| crystal | symmetry | system | method | result |
|---|---|---|---|---|
| LaMg<sub>3</sub>Pd<sub>2</sub> | P6/mmm, No. 191 | - | DFT-r2SCAN | plasma frequency 4.28 eV; rms Fermi velocity 5.43 ×10⁵ m/s; resistivity times mean free path 16.0 ×10⁻¹⁶ Ω m²; lowest plasma frequency 3.44 eV; highest plasma frequency 5.60 eV; resistivity times mean free path along best axis 10.6 ×10⁻¹⁶ Ω m² |
| BaLu<sub>2</sub>O<sub>4</sub> | Pnma, No. 62 | - | DFT-r2SCAN | mean Bader charge (Ba) 1.51 e; mean Bader charge (Lu) 2.16 e; mean Bader charge (O) -1.46 e |
| NbMnP | Pnma, No. 62 | double counting: fixed, bands: r2scan, kelvin: 600 | r2SCAN+DMFT at 600 K with a fixed double counting | magnetic ions' share of the states at the poorer edge of the gap by DMFT, taken as 0 if there is no gap or a wide band sets it 0.00 % |
| NbPt<sub>2</sub>S<sub>3</sub>Se<sub>3</sub> | P3m1, No. 156 | - | r2SCAN+D3(BJ) | lowest optical phonon at the zone centre (negative if imaginary) 24.73 cm⁻¹ |